Simulation summary

Calculations on RaBe2AsP in Cmcm with GGA-PBEsol yield a volume of the unit cell (Z = 4) of 381.1 Å³.
With r2SCAN+D3(BJ), we obtain for β-cadmium diphosphide in P4_32_12 a unit cell volume of 551.0 Å³, a number of formula units Z of 8 and a volume per atom of 22.96 Å³.
With PBE+D3(BJ), we obtain for B6N5P in Cm a volume of the conventional unit cell of 260.9 Å³ and a number of atoms in the cell of 24.
Calculations on TiNiSi4 in R-3m with MACE-MPA-0 (machine-learned potential) yield a unit-cell volume (hexagonal axes, 18 atoms) of 266.0 Å³ and a volume per atom of 14.78 Å³.
With HISS, we obtain for RbLiZnF6 in P312 a conventional cell volume (9 atoms) of 141.3 Å³ and a volume per atom of 15.70 Å³.
Calculations on PtCo5Al2 in R-3m with EAM (force field) yield a volume of the conventional unit cell (hexagonal axes) of 294.7 Å³ and a number of atoms in the cell of 24.
Calculations on Tl2CdGeSe4 in I-42m with rev-vdW-DF2 yield a unit-cell volume of 447.3 Å³ and a number of formula units Z of 2.
Calculations on Ti3NbMn4 in C2/m with GGA-PBEsol yield a conventional cell volume (Z = 4) of 416.0 Å³ and a volume per atom of 13.00 Å³.
Calculations on Zr2CS MAX phase in P63/mmc with GGA-PBEsol yield a cell volume V of 120.1 Å³, a number of formula units Z of 2 and a volume per atom of 15.02 Å³.
Calculations on TiNi2Si3 in R3m with GGA-PBEsol yield a unit-cell volume (hexagonal axes) of 243.8 Å³ and a number of atoms in the cell of 18.
Calculations on MgHgS2 in R-3m with r²SCAN yield a volume of the unit cell (hexagonal axes) of 289.6 Å³ and a number of atoms in the cell of 12.
Calculations on Zr6C in P-31m with r2SCAN+SOC yield a conventional cell volume (7 atoms) of 148.9 Å³ and a volume per atom of 21.27 Å³.
Calculations on VS2 in P42/mnm with r²SCAN yield a unit-cell volume (6 atoms) of 104.1 Å³ and a volume per atom of 17.35 Å³.
With r2SCAN+rVV10, we obtain for Sc2Te in P-3m1 a unit cell volume (Z = 3) of 234.9 Å³.
With GGA-PBE, we obtain for SrLuCuS3 in Cmcm a unit cell volume (Z = 4) of 514.0 Å³ and a volume per atom of 21.42 Å³.
With HSE, we obtain for AgCo2O4 in P2/c a conventional cell volume of 167.2 Å³, a number of formula units Z of 2 and a volume per atom of 11.94 Å³.
Calculations on NbN in I41md with GGA-PBEsol yield a unit cell volume (8 atoms) of 85.20 Å³ and a volume per atom of 10.65 Å³.
Calculations on NaSr2LuHfO6 in Cc with r²SCAN yield a unit cell volume of 654.3 Å³ and a number of atoms in the cell of 44.
Calculations on TaWC2 in P-6m2 with r²SCAN yield a volume of the unit cell of 87.36 Å³ and a number of formula units Z of 2.
With r²SCAN, we obtain for ScAuSb in P6_3/mmc a volume of the conventional unit cell (Z = 4) of 270.1 Å³.
Calculations on Sc5Ti4N7 in C2/m with r²SCAN yield a unit cell volume of 766.7 Å³, a number of atoms in the cell of 64 and a volume per atom of 11.98 Å³.
With MS-B86bl, we obtain for VOs in Pm-3m a unit cell volume of 26.94 Å³ and a number of formula units Z of 1.
Calculations on SnWS2Te2 in P-6m2 with r2SCAN+rVV10 yield a conventional cell volume of 144.0 Å³, a number of formula units Z of 1 and a volume per atom of 24.00 Å³.
Calculations on Ge6S3Se2Te in P2/m with PET-OMat-S (machine-learned potential) yield a unit-cell volume of 270.1 Å³, a number of formula units Z of 1 and a volume per atom of 22.51 Å³.
Calculations on MnRhGe in P-62m with GGA-PBEsol yield a volume of the unit cell of 129.1 Å³ and a number of formula units Z of 3.
Calculations on SrCaHfSnO6 in F-43m with SevenNet-l3i5 (machine-learned potential) yield a unit cell volume of 553.1 Å³ and a number of formula units Z of 4.
With r²SCAN, we obtain for trigonal dititanium carbide in R-3m a unit cell volume (hexagonal axes) of 118.7 Å³ and a number of formula units Z of 3.
Calculations on K4Pd2S3O3 in Cm with GGA-PBEsol yield a cell volume V of 457.8 Å³ and a number of formula units Z of 2.
Calculations on Cs2NaNbSe4 in I-42m with LDA yield a volume of the conventional unit cell of 508.4 Å³ and a number of formula units Z of 2.
Calculations on Hf2N2O in I4/mmm with r²SCAN (remark: doubtful) yield a cell volume V of 172.9 Å³ and a number of formula units Z of 2.
With MACE-MPA-0 (machine-learned potential), we obtain for HfTa3Nb2N6 in P3m1 a unit cell volume of 133.2 Å³ and a number of atoms in the cell of 12.
With SevenNet-l3i5+D3(BJ) (machine-learned potential), we obtain for AgCdInSe3 in Cc a volume of the unit cell (Z = 4) of 675.1 Å³.